When BaYGe4N7 (P63mc) is calculated with r2SCAN, the highest phonon frequency ω_max is 861 1/cm, the highest LO phonon frequency at Γ is 861 1/cm, the DOS-weighted average phonon frequency ωav is 396 1/cm, the Debye temperature from the mean phonon frequency is 760 K, the max. phononic bandgap width is 59 1/cm and the zero-point energy correction is 73.7 meV/atom. We ran r2SCAN+rVV10 on Sr2Rh2Sb (C2/c) and found that its mass density is 6.99 g/cc, its energy above the lowest-energy combination of other phases is 47 meV/atom, its atomization energy per atom is 4.34 eV per atom and its density of states at the Fermi level is 0.20 per eV per atom. We ran r2SCAN with spin–orbit coupling on K2CuVSe4 (Fddd) (remark: The undoped crystal's own electrons and holes change the coefficient by 10 μV/K or more up to 10¹⁸ per cm³ at 900 K, and the second set's often at heavier doping and lower temperature too. Those values hang on the gap, and on giving electrons and holes the same relaxation time. r2SCAN usually makes a gap too narrow) and found that its intrinsic electrical conductivity divided by the relaxation time at 600 K is 0.00017 ×10¹⁸ per Ω m s and its intrinsic electrical conductivity divided by the relaxation time at 900 K is 0.011 ×10¹⁸ per Ω m s. When Hf4AlC2S (P-6m2) is calculated with r2SCAN, the density of states at the Fermi level is 0.19 per eV per atom. When Tl2ZrTa2WO11 (C2/c) is calculated with r2SCAN, the calculated bandgap is 2.08 eV. When Zn2GaV3O11 (P-1) is calculated with HSE06, the calculated lowest direct bandgap is 4.23 eV and the bandgap calculated with spin–orbit coupling (SOC) is 4.15 eV. We ran PBEsol on Sr2AlO4 (I4/mmm) (remark: doubtful: the average over energy may be far from the value at the Fermi level itself, and can even change the other way) and found that its DOS within ~0.2 eV of EF is 1.043 states/eV per atom. When Ba2ZnRhO6 (Fm-3m) (at 300 K) is calculated with r2SCAN, the median free path of the heat carriers is 12 nm, the median speed of heat-carrying phonons is 2.8 km/s and the median lifetime of the phonons responsible for heat conduction is 4.7 ps. We ran r2SCAN on the (10-10) Zr6ON surface (R-3) (Zr6ON-terminated, with Zr6ON beneath) and found that its E_surf is 2.01 J/m^2. When Sc2MnFeGe2 (Ibam) is calculated with r2SCAN, the density of states at the Fermi level is 0.34 per eV per atom. We ran vdW-DF3-opt2 on AlBNP (P3m1) (+1.5% biaxial strain in the (0001) plane) and found that its calculated bandgap is 1.27 eV. We ran MACE-MPA-0 (machine-learned potential) on Al4As3Bi (P-43m) and found that its lowest optical phonon frequency at Γ (imaginary shown as negative) is 72.87 1/cm. When In3VO6 (R-3) is calculated with r2SCAN+U, the Curie transition temperature is 3.3 K, the mean-field transition temperature TMF is 4.5 K, the paramagnetic Curie temperature θp is 3.6 K, the magnon band width is 2.7 meV, the quadratic spin-wave dispersion coefficient is 5.2 meV Å² and the micromagnetic exchange constant is 0.03 pJ/m. When SrGeIrO6 (P-31c) is calculated with r2SCAN, the 2p orbital population per O atom (occupied states) is 4.9 and the VBM-referenced center of mass of the occupied O 2p partial DOS is -3.08 eV. When Hf4InN (P2/m) is calculated with r2SCAN, the elastic stiffness constant C46 is 13.2 GPa. When AlIn3AsSb3 (Pmm2) is calculated with PET-OMAD-S (machine-learned potential), the formation energy per atom is -0.11 eV per atom.